r2SCAN run on V₆PtGa in Pm3̄, no. 200 finished: permittivity at 633 nm (ε1) = -6.8, permittivity at 633 nm (ε2) = 36
r2SCAN run on Zn3(BO3)(PO4) in Cm finished: mean Bader charge (Zn) = 1.41 e, mean Bader charge (B) = 2.42 e, mean Bader charge (P) = 3.89 e, mean Bader charge (O) = -1.51 e
r2SCAN+rVV10 run on ErBiI₆ in C2, no. 5 finished: hole density of states mass = 4.1 m_e, effective density of valence states at 300 K = 2.1e+20 per cm³, distance to the next valence band = 0.02 eV
r2SCAN+rVV10 shifted to the HSE06 gap run on CdZnSe2 in P-4m2 finished: calculated onset above band gap = 0.04 eV, onset of direct absorption at 10 per μm = 3.23 eV, direct absorption at 589 nm = 3.2 per μm, efficiency of an ideal solar cell 0.5 μm thick by direct absorption = 24.1 %
PBEsol run on SrPtCuAl₅ in Imm2, no. 44, (010) surface, 18.2 Å thick film finished: work function = 3.92 eV
PBEsol run on Zr₃Pt₄Si₄ in Immm, no. 71, neutral silicon on the zirconium site (SiZr) (13-fold site), 33 atoms/cell finished: density of states within about 0.4 eV of the Fermi level = 0.375 states/eV per atom
r2SCAN+rVV10 run on MgGa₂SnAs₄ in I4̄, no. 82 finished: calculated least direct gap = 0.62 eV, calculated band gap with spin-orbit coupling = 0.53 eV
r2SCAN run on BaMg₂AgGa in I4mm, no. 107 finished: wavelength (dip in reflectance) = 600 nm, reflectance (dip in reflectance) = 61 %
r2SCAN run on Hf2GaBi3 in P-4m2 finished: plasma frequency = 3.92 eV, rms Fermi velocity = 5.84 ×10⁵ m/s, resistivity times mean free path = 20.4 ×10⁻¹⁶ Ω m², lowest plasma frequency = 2.53 eV, highest plasma frequency = 4.45 eV, resistivity times mean free path along best axis = 16.1 ×10⁻¹⁶ Ω m²
r2SCAN+U run on CaFeO₂ in P4̄2₁m, no. 113, 300 K finished: frequency below which heat is carried (50%) = 77 cm-1, frequency below which heat is carried (90%) = 247 cm-1
r2SCAN+U run on V₃O₄F₂ in P1̄, no. 2 finished: energy of formation = -2.70 eV per atom
HISS run on Pd₂AuZn₃ in P4/mmm, no. 123, at 2.5 GPa finished: volume = 14.4 Å³ per atom
r2SCAN with HSE06 band edges run on wollastonite-type CaGeO₃, native oxygen interstitial (Oᵢ) finished: emission width at 300 K (electron capture at charge -1) = 0.77 eV
r2SCAN run on TaO₂ in I4₁/a, no. 88 finished: rms displacement along one axis at 298 K (Ta) = 0.054 Å, rms displacement along one axis at 298 K (O) = 0.076 Å
r2SCAN run on La₂Pd₃Zn₄Sn in P4̄m2, no. 115 finished: electrons per atom (filled shells, La 5d) = 2.3, band centre from the Fermi level (filled shells, La 5d) = -2.37 eV, electrons per atom (filled shells, La 4f) = 0.2, band centre from the Fermi level (filled shells, La 4f) = -1.75 eV, electrons per atom (filled shells, Pd 4d) = 9.5, band centre from the Fermi level (filled shells, Pd 4d) = -3.21 eV
r2SCAN run on TlCuHfS₃ in Cmcm, no. 63 finished: electrons per atom (filled shells, S 3p) = 4.7, band centre from the valence band top (filled shells, S 3p) = -3.43 eV
LDA run on TiW₂Al₆ in C222, no. 21, at 12 GPa finished: calculated band gap = 0.00 eV
PET-MAD-S 1.6 (machine-learned potential) run on InAl₂P₂As in P3m1, no. 156 finished: lowest optical phonon at the zone centre (negative if imaginary) = 58.39 cm⁻¹, mean lattice thermal conductivity at 300 K = 24.66 W/(m K), lattice thermal conductivity across the c axis at 300 K = 29.92 W/(m K), lattice thermal conductivity along the c axis at 300 K = 14.15 W/(m K), mean lattice thermal conductivity at 300 K with a single isotope of each element = 24.69 W/(m K)
r2SCAN run on BiVO₄ in C2, no. 5 (remark: signs depend on the cell's orientation) finished: Pockels coefficient (r63) = -0.35 pm/V, Pockels coefficient (r61) = 0.19 pm/V
r2SCAN run on FeN₄ in C2/m, no. 12 finished: nearest neighbours (N–N) = 1.33 Å, nearest neighbours (Fe–N) = 1.86 Å
HSE06 on a learned potential's paths run on kusachiite (Bi₂CuO₄), copper diffusion via vacancies, ion charge: 2, path: the easiest finished: migration barrier = 1.67 eV
r2SCAN run on ScPd₂Sn₂ in Pmmn, no. 59, (001) surface, outermost layer a half-occupied layer of Pd, subsurface ScSn, Pd and Pd finished: work function = 4.07 eV
LDA run on CdSnP₂ chalcopyrite, +1.8% [110]/[001] shear strain (remark: doubtful: the gap is so narrow that the bands may be inverted) finished: mean electron mass = 0.03 electron masses [measured: unstrained CdSnP2 (I-42d): electron mass = 0.035 m_e (density-of-states)]
r2SCAN run on NbPd₅Zn in P4/mmm, no. 123 finished: plasma frequency = 3.80 eV, rms Fermi velocity = 6.79 ×10⁵ m/s, resistivity times mean free path = 24.1 ×10⁻¹⁶ Ω m², lowest plasma frequency = 2.89 eV, highest plasma frequency = 4.18 eV, resistivity times mean free path along best axis = 20.1 ×10⁻¹⁶ Ω m²